Crystal & Space group & Functional & Remark & Result \\
\hline
Ag3Pt2 & I4/mmm, tetragonal & HSE06 & - & unit cell volume 164.2 Å³; number of formula units Z 2 \\
NiYSb & F-43m, cubic & LDA & - & unit cell volume 240.5 Å³; number of formula units Z 4 \\
Co6BSn2 & P-62m, hexagonal & PBEsol & - & conventional cell volume (9 atoms) 108.5 Å³ \\
BaAuAs & Cmcm & r2SCAN & - & unit cell volume (12 atoms) 330.2 Å³ \\
V2As4O15 & P2_1, monoclinic & r2SCAN & - & volume of the conventional unit cell 594.3 Å³; number of formula units Z 2 \\
Al4Ga4SiGe3O20 & P1, triclinic & MACE-MPA-0 (machine-learned potential) & - & volume of the unit cell 387.4 Å³; number of formula units Z 1 \\
VMn3S6 & R3, rhombohedral & r2SCAN & - & cell volume (hexagonal axes) 534.6 Å³; number of formula units Z 3 \\
clinopyroxene MgGeO3 & C2/c, monoclinic & MACE-MPA-0 (machine-learned potential) & - & unit cell volume 453.7 Å³; number of atoms in the cell 40 \\
SbTeS & P-1, triclinic & HSE06 & doubtful: the cell's symmetry or starting geometry may have kept it from a lower structure & conventional cell volume 180.2 Å³; number of atoms in the cell 6; volume per atom 30.04 Å³ \\
AuAgBa2O4 & C2/m, monoclinic & B1WC & - & unit-cell volume 276.9 Å³; number of formula units Z 2 \\
NiTeO4 & P-42_1m, tetragonal & r2SCAN+U & - & unit cell volume (Z = 2) 131.3 Å³ \\
Ga2Co3Mn & Cmmm, orthorhombic & r2SCAN & - & unit-cell volume (Z = 2) 141.2 Å³ \\
GaAl2Sb2As & I4mm, tetragonal & rMS-RPBEl & - & volume of the unit cell (Z = 2) 263.7 Å³ \\
Hf8B5C3 & I4/mmm, tetragonal & r2SCAN & - & volume of the conventional unit cell (32 atoms) 427.9 Å³; volume per atom 13.37 Å³ \\
SnBa2Ge & Amm2, orthorhombic & HSEsol & - & cell volume 281.5 Å³; number of formula units Z 2 \\
HgNaCsSe2 & I-4m2, tetragonal & r2SCAN & - & unit cell volume (10 atoms) 309.1 Å³ \\